When corundum-type In2O3 in R-3c is calculated with r²SCAN, the average linear thermal expansion coefficient at room temperature is 6.2 10⁻⁶/K, the mean αL (300–1000 K) is 7.5 10⁻⁶/K, the fully quasi-harmonic thermal expansion coefficient at room temperature is 6.4 10⁻⁶/K, the average Gruneisen parameter at room temperature is 1.22, the (∂P/∂T)_V at room temperature is 3.2 MPa/K and the zero-point lattice expansion ΔV/V is 0.65 % of volume. When In2O3 (Ia-3) is measured, the linear thermal expansion coefficient is 6.9 10⁻⁶/K (293 K). When Ca3BiMn4O12 in Pm is calculated with r2SCAN+U, the elastic stiffness constant C46 is 1.9 GPa. When monoclinic KNd2NbO6 in C2/m is calculated with r²SCAN, the αe is 3.72, the stabilisation energy of the electron polaron is 245 meV, the electron polaron effective mass is 4.5 m_0, the valence-band Fröhlich constant is 4.25, the E_bind of the hole polaron is 280 meV and the averaged LO-phonon energy ELO is 63 meV. We ran r²SCAN on tetragonal Ba2AuScO4 in P4/mmm (for T = 300 K) and found that its lattice contribution to the thermal conductivity is 3.5 W/(m·K), its kL (no isotope scattering) is 3.5 W/(m·K), its κL at 100 nm grain size is 2.8 W/(m·K), its lattice component of thermal diffusivity is 1.8 mm²/s, its isochoric volumetric heat capacity is 2.00 MJ/(m³ K) and its specific-heat-weighted anharmonic phonon linewidth in percent of frequency is 4.1. We ran MACE-MPA-0 (machine-learned potential) on CaInBr3 in Pnma (remark: without LO-TO splitting) and found that its highest-frequency Γ mode without LO–TO splitting is 222 1/cm. When stannite-type Ag2ZnSnS4 (under biaxial strain of +1% in the (110) plane, other dimensions fixed) is calculated with GGA-PBEsol (remark: without LO-TO splitting), the highest-frequency Γ mode without LO–TO splitting is 322 1/cm. We ran r²SCAN on monoclinic Ca2Zn2Ga3 in C2/m and found that its zinc 3d occupation number per atom is 10, its normalized first moment of the occupied Zn 3d projected density of states about EF is -7.42 eV, its gallium 4s occupation number per atom is 1.3, its normalized first moment of the occupied Ga 4s projected density of states about EF is -6.40 eV, its gallium 4p occupation number per atom is 3.0 and its normalized first moment of the occupied Ga 4p projected density of states about EF is -2.72 eV. We ran r²SCAN on tetragonal NbRu2Ir in P4/mmm and found that its absorptive part of the interband relative permittivity at 0.5 eV is 69, its absorptive part of the interband relative permittivity at 0.75 eV is 51, its absorptive part of the interband relative permittivity at 1 eV is 42, its absorptive part of the interband relative permittivity at 1.25 eV is 32, its absorptive part of the interband relative permittivity at 1.5 eV is 26 and its absorptive part of the interband relative permittivity at 2 eV is 32. We ran r2SCAN+D3(BJ) on triclinic C8H8ClNO6 in P-1 (6 GPa) and found that its computed bandgap energy is 2.3 eV. We ran r2SCAN+rVV10 on monoclinic Ni2Te4I in C2/m and found that its E_exf is 22.2 meV Å⁻². When rhombohedral RuNi2Ge4 in R-3m is calculated with r²SCAN, the electronic DOS in a window of about ±0.2 eV centered on the Fermi energy is 0.486 states/eV per atom. We ran r²SCAN on Ru5Ni in P-6m2 (+3.6% uniaxial strain along [1-100]) and found that its electronic DOS in a window of about ±0.2 eV centered on the Fermi energy is 0.925 states/eV per atom, its E(ε) − E(0) is 22.21 meV atom⁻¹ and its uniaxial stress (+ tensile, − compressive) is 14.76 GPa. We ran r2SCAN+rVV10 on tetragonal Ac4SiS3 in I4/mmm and found that its average volume per atom is 30 A^3/atom. When HfSTe in P63mc is calculated with r2SCAN+rVV10 (remark: without LO-TO splitting), the highest-frequency Γ mode without LO–TO splitting is 285 1/cm. We ran r²SCAN on LaFeN2 in P3121 (at 600 K) and found that its a-axis lattice thermal conductivity is 3.5 W/(m·K), its lattice thermal conductivity along the b axis is 3.5 W/(m·K) and its lattice thermal conductivity κl in the c direction is 4.3 W/(m·K). We ran r2SCAN+U on monoclinic MgFe3O(PO4)3 in P21/m and found that its ΔE_hull is 34 meV atom⁻¹ and its crystallographic density Dx is 3.54 g/cc.